## K4ZnAs2 (R-3m)
r2SCAN+rVV10 results
shear modulus: 8 GPa
Young's modulus: 21 GPa

## ScZr5Rh6(010) slab (Cmmm), 13.8-Å-thick slab
DFT-PBEsol results
calculated band gap: 0.00 eV

## CeCu2Si2 (I4/mmm)
vdW-DF3-opt2 results
spin moment of Ce: 0.45 μB
expt.: ordered moment = 0.1 μB (for Ce, spin-density wave, stoichiometric, approximate, neutron scattering)

## amorphous Ge20Te45S35
r2SCAN+rVV10 results
remark: a learned potential made the glass; the alloy has partly unmixed; this method failed its lab check; its conductivities tend to be low
Allen-Feldman thermal conductivity (600 K): 0.138 W/(m K)

## Rb2TlAs (P21/m)
r2SCAN+rVV10 results
distance to the next valence band: 0.02 eV

## Cs2Au2Se3 (C2/c)
r2SCAN+rVV10 and r2SCAN results
strongest infrared line: 229 cm-1
strongest infrared line's intensity: 54.9 km/mol
total infrared intensity: 239 km/mol
highest polar longitudinal frequency: 247 cm-1

## Ni6ZnP3 (Cmc21)
DFT (r2SCAN) results
field gradient Vzz (Zn): 2.63 ×10²¹ V/m²
field gradient's asymmetry (Zn): 0.87
quadrupole coupling size (Zn): 7.75 MHz
highest NQR line (Zn): 2.09 MHz

## PbP7 (P21/c)
DFT (r2SCAN) results
strongest infrared line: 34 cm-1
strongest infrared line's intensity: 65.2 km/mol
total infrared intensity: 643 km/mol
highest polar longitudinal frequency: 488 cm-1